{"formula": "Ni2AgIn", "sg": "Fm-3m, cubic", "xc": "DFT-PBEsol", "volume of the conventional unit cell (16 atoms) [Å³]": 224.8, "volume per atom [Å³]": 14.05}
{"formula": "Hf2ZrN4", "sg": "C2/m, monoclinic", "xc": "r2SCAN-L", "volume of the conventional unit cell (Z = 2) [Å³]": 185.8}
{"formula": "B20 NiSi", "sg": "P213", "xc": "DFT-PBE", "volume of the conventional unit cell (Z = 4) [Å³]": 92.25}
{"formula": "Au2CuSn3", "sg": "R-3c, rhombohedral", "xc": "DFT-PBEsol", "volume of the conventional unit cell (hexagonal axes, 36 atoms) [Å³]": 764.4, "volume per atom [Å³]": 21.23}
{"formula": "ZnCrF5", "sg": "C2/c, monoclinic", "xc": "DFT-r2SCAN", "volume of the conventional unit cell (Z = 4) [Å³]": 339.1, "volume per atom [Å³]": 12.11}
{"formula": "TaNbN2", "sg": "I-42m, tetragonal", "xc": "DFT-PBEsol", "volume of the conventional unit cell [Å³]": 335.7, "number of formula units Z": 8}
{"formula": "Ag3ThO4", "sg": "Pm-3n, cubic", "xc": "DFT-r2SCAN", "volume of the conventional unit cell (16 atoms) [Å³]": 228.2}
{"formula": "antimony (Sb)", "sg": "Fm-3m, cubic", "xc": "PET-MAD-S 1.6 (machine-learned potential)", "volume of the conventional unit cell [Å³]": 108.5, "number of atoms in the cell": 4, "volume per atom [Å³]": 27.11}
{"formula": "mercury sulfide (HgS)", "sg": "P63/mmc, hexagonal", "xc": "PET-OMAD-S (machine-learned potential)", "volume of the conventional unit cell [Å³]": 83.30, "number of atoms in the cell": 4, "volume per atom [Å³]": 20.82}
{"formula": "Mo2CoB2", "sg": "Immm, orthorhombic", "xc": "DFT-r2SCAN", "volume of the conventional unit cell [Å³]": 101.3, "number of atoms in the cell": 10, "volume per atom [Å³]": 10.13}
{"formula": "ordered Hf0.5Ti0.5Si1.5Ge0.5", "sg": "Cm, monoclinic", "xc": "PET-OMat-S (machine-learned potential)", "volume of the conventional unit cell [Å³]": 379.9, "number of atoms in the cell": 24, "volume per atom [Å³]": 15.83}
{"formula": "SrZn2Ga", "sg": "R-3m, rhombohedral", "xc": "DFT-r2SCAN", "volume of the conventional unit cell (hexagonal axes) [Å³]": 272.2, "number of formula units Z": 3}
{"formula": "Ta2W4Mo", "sg": "R-3m", "xc": "BEEF-vdW", "volume of the conventional unit cell (hexagonal axes, 21 atoms) [Å³]": 349.7}
{"formula": "Cs2K2Ag2SbBi", "sg": "Pm", "xc": "DFT-PBE", "volume of the conventional unit cell [Å³]": 326.9, "number of formula units Z": 1, "volume per atom [Å³]": 40.86}
{"formula": "Ag2CdSnS2Se2", "sg": "C2, monoclinic", "xc": "r2SCAN+D3(BJ)", "volume of the conventional unit cell [Å³]": 411.5, "number of atoms in the cell": 16}
{"formula": "ScTi2W", "sg": "Fm-3m", "xc": "DFT-PBEsol", "volume of the conventional unit cell (16 atoms) [Å³]": 272.8}
{"formula": "TaRuN2", "sg": "Pmm2", "xc": "MACE-MPA-0 (machine-learned potential)", "remark": "doubtful: it relaxed to a cell whose proportions differ from the given one's by over 8%", "volume of the conventional unit cell [Å³]": 41.25, "number of formula units Z": 1, "volume per atom [Å³]": 10.31}
{"formula": "NbCo4Ga", "sg": "F-43m", "xc": "PET-OMat-S (machine-learned potential)", "volume of the conventional unit cell [Å³]": 293.3, "number of atoms in the cell": 24}
{"formula": "MnFeCo3Ni3", "sg": "Amm2", "xc": "PET-OMat-S (machine-learned potential)", "volume of the conventional unit cell (Z = 2) [Å³]": 177.5, "volume per atom [Å³]": 11.09}
{"formula": "Ca3Cu4WO8", "sg": "C2/m, monoclinic", "xc": "DFT-HSE06", "volume of the conventional unit cell [Å³]": 469.1, "number of formula units Z": 2}
{"formula": "Fr2VOF4·H2O", "sg": "C2/c, monoclinic", "xc": "r2SCAN+U", "volume of the conventional unit cell [Å³]": 732.2, "number of atoms in the cell": 44, "volume per atom [Å³]": 16.64}
{"formula": "PdUO4", "sg": "P21/c, monoclinic", "xc": "DFT-r2SCAN", "volume of the conventional unit cell (Z = 2) [Å³]": 165.8}
{"formula": "Ca14HgZnO16", "sg": "P4/mmm, tetragonal", "xc": "DFT-HSE06", "volume of the conventional unit cell [Å³]": 434.6, "number of formula units Z": 1}
{"formula": "BaTl2Se2O8", "sg": "R-3m, rhombohedral", "xc": "DFT-r2SCAN", "volume of the conventional unit cell (hexagonal axes) [Å³]": 664.2, "number of atoms in the cell": 39}
{"formula": "PdRhO4", "sg": "Fdd2, orthorhombic", "xc": "DFT-r2SCAN", "volume of the conventional unit cell [Å³]": 499.7, "number of formula units Z": 8, "volume per atom [Å³]": 10.41}
{"formula": "LiNbOsPb", "sg": "F-43m, cubic", "xc": "mBEEF", "volume of the conventional unit cell [Å³]": 256.7, "number of formula units Z": 4}
{"formula": "LiAgTa2O6", "sg": "R3, rhombohedral", "xc": "r2SCAN+rVV10", "volume of the conventional unit cell (hexagonal axes) [Å³]": 342.0, "number of atoms in the cell": 30}
{"formula": "Sc3GeC", "sg": "Pm-3m", "xc": "DFT-r2SCAN", "volume of the conventional unit cell [Å³]": 87.10, "number of atoms in the cell": 5}
{"formula": "Ba3Pd2", "sg": "P-3m1, trigonal", "xc": "DFT-r2SCAN", "volume of the conventional unit cell (5 atoms) [Å³]": 206.9}
{"formula": "Ge5Si9", "sg": "R3m", "xc": "DFT (LDA)", "volume of the conventional unit cell (hexagonal axes, Z = 3) [Å³]": 871.4, "volume per atom [Å³]": 20.75}
{"formula": "MoCrNi2", "sg": "P4/mmm", "xc": "PET-MAD-S 1.6 (machine-learned potential)", "volume of the conventional unit cell [Å³]": 47.36, "number of atoms in the cell": 4}
{"formula": "Ca6Tl2O", "sg": "Fm-3m, cubic", "xc": "vdW-DF3-opt1", "volume of the conventional unit cell (Z = 4) [Å³]": 941.8}